Simulation summary

Rb3BAs2 [C2/c], electrons by r²SCAN+SOC => peak relaxation-time-normalized power factor at 300 K 11 ×10¹⁰ W/(m K² s), peak relaxation-time-normalized power factor at 600 K 28 ×10¹⁰ W/(m K² s), peak relaxation-time-normalized power factor at 900 K 38 ×10¹⁰ W/(m K² s)
NaLiS [No. 129], conduction electrons by r²SCAN+SOC => maximum S²σ/τ at 600 K for abs(S) ≥ 100 μV/K 6.5 ×10¹⁰ W/(m K² s), maximum S²σ/τ at 900 K for abs(S) ≥ 100 μV/K 13 ×10¹⁰ W/(m K² s)
Ga5P3Se3 [Pmm2], N on Se's site, site 2h at 0.5 0.34 0.73, in the growth that favours it most by r²SCAN with HSE06 band edges (remark: further charges may be stable) => formation energy in the +1 charge state with the Fermi level at the valence band maximum 2.04 eV, formation energy in the 0 charge state with the Fermi level at the valence band maximum 1.93 eV, formation energy in the -1 charge state with the Fermi level at the valence band maximum 2.42 eV
Y3Cu4Si4 [No. 71] by r²SCAN => reflection dip wavelength λ_dip 480 nm, reflectance R(λ_dip) 35 %
SrCa2In2Ge [No. 63] by r²SCAN => imaginary part of the dielectric constant due to interband transitions at 0.5 eV 11, imaginary part of the dielectric constant due to interband transitions at 0.75 eV 11, imaginary part of the dielectric constant due to interband transitions at 1 eV 13, imaginary part of the dielectric constant due to interband transitions at 1.25 eV 13, imaginary part of the dielectric constant due to interband transitions at 1.5 eV 16, imaginary part of the dielectric constant due to interband transitions at 2 eV 19
CoNi8Rh4 [No. 12] by r²SCAN => electronic DOS at the Fermi energy 0.93 per eV per atom
orthorhombic bismuth triborate, temp. 300 K by r²SCAN => frequency at which the normalised accumulated lattice thermal conductivity reaches 50% 97 cm⁻¹, frequency at which the normalised accumulated lattice thermal conductivity reaches 90% 449 cm⁻¹
Ca2HfTaAs4 [No. 10] by r²SCAN => EFG V_zz (Hf) -8.71 ×10²¹ V/m², (V_xx − V_yy)/V_zz at the Hf site 0.53, absolute value of the nuclear quadrupole coupling constant of hafnium 710 MHz, Hf NQR frequency ν_NQR (highest line) 148 MHz, EFG V_zz (Ta) -9.94 ×10²¹ V/m², (V_xx − V_yy)/V_zz at the Ta site 0.63
Zr4C3 [No. 65] by WC => DOS near E_F (about ±0.4 eV) 0.435 states/eV per atom
LaZn on a diamond(100) substrate by r²SCAN => interfacial energy γ 2.22 J/m^2
Pd2Ni2GeSi [No. 99] by MACE-MPA-0 (machine-learned potential) => mean atomic volume 13.4 Å³/atom
KScTe2 [No. 164] by PET-OMAD-S (machine-learned potential) => Voigt–Reuss–Hill shear modulus 19.49 GPa, modulus of elasticity (Hill average) 48.32 GPa, elastic stiffness constant C11 55.90 GPa, elastic stiffness constant C12 17.14 GPa, elastic stiffness constant C13 18.04 GPa, elastic stiffness constant C33 60.43 GPa
L12 ScPt3 [Pm-3m], (100) surface, ending in half a plane of Pt over ScPt by r²SCAN => outward relaxation of surface Pt atoms relative to the slab center -0.23 Å
C6H6BBrO2 (bromophenylboronic acid) [No. 2] by r²SCAN+rVV10 => EFG V_zz (B) 3.11 ×10²¹ V/m², (V_xx − V_yy)/V_zz at the B site 0.44, absolute value of the nuclear quadrupole coupling constant of boron 3.05 MHz, B NQR frequency ν_NQR (highest line) 1.57 MHz, EFG V_zz (Br) 72.7 ×10²¹ V/m², (V_xx − V_yy)/V_zz at the Br site 0.07
Ca4As2Se [Fd-3m] by r²SCAN+rVV10 => phonon contribution to the Helmholtz free energy (T = 50 K) 28 meV per atom, phonon contribution to the Helmholtz free energy (T = 100 K) 24 meV per atom, phonon contribution to the Helmholtz free energy (T = 200 K) 3 meV per atom, phonon contribution to the Helmholtz free energy (T = 298 K) -29 meV per atom, phonon contribution to the Helmholtz free energy (T = 600 K) -170 meV per atom, phonon contribution to the Helmholtz free energy (T = 1000 K) -416 meV per atom
C11H8IN3O [P-1] by r²SCAN+rVV10 => linear pressure coefficient of E_g -135 meV/GPa, computed V(dE_g/dV) 1.72 eV, computed volume deformation potential of the minimum direct band gap 1.66 eV, B 12.8 GPa
Pb3ZnS2Se2 [No. 160] by TASK => electron effective mass 0.30 m_e
Ti5MnRu4 [No. 123] by r²SCAN => electronic DOS at the Fermi energy 0.33 per eV per atom
MgPd9Zn2 [P4/mmm] by r²SCAN => NN Pd–Pd separation 2.73 Å, nearest-neighbour bond length d(Pd–Zn) 2.73 Å, nearest-neighbour bond length d(Mg–Pd) 2.75 Å
UFe3B2 [P6/mmm] by r²SCAN => density of states at the Fermi energy including spin-orbit interaction 0.64 per eV per atom
glassy As–Se (23 at.% As and 77 at.% Se) by r²SCAN+rVV10 (remark: a learned potential made the glass; this method failed its lab check; its conductivities tend to be low) => harmonic Allen-Feldman heat conductivity at 300 K 0.138 W/m·K, coefficient of thermal diffusivity at 300 K 0.105 mm²/s
Cs3PuNb2O8 [No. 164] by r²SCAN+U => mean Bader basin volume V_Bader of Cs 35.3 Å3, mean Bader basin volume V_Bader of Pu 18.7 Å3, mean Bader basin volume V_Bader of Nb 11.5 Å3, mean Bader basin volume V_Bader of O 18.7 Å3
Sr3Mg4In4 [No. 71] by r²SCAN (remark: metallic, and in good metals electrons carry most of the heat) => K/G 1.54, speed of sound (longitudinal) 3.97 km s⁻¹, transverse sound velocity 2.34 km s⁻¹, mean sound speed 2.59 km s⁻¹, T_Debye 250 K, minimum lattice contribution to the thermal conductivity 0.51 W/m·K
Pb3O5 [No. 64] by r²SCAN shifted to the HSE06 gap => long-wavelength index of refraction 2.47, clamped-ion dielectric permittivity ε(∞) 6.08, real part of the complex refractive index at 589 nm 2.82, double refraction at long wavelengths 0.011, optical anisotropy Δn (589 nm) 0.092, lowest photon energy with direct absorption coefficient α_dir ≥ 1 μm⁻¹ 2.21 eV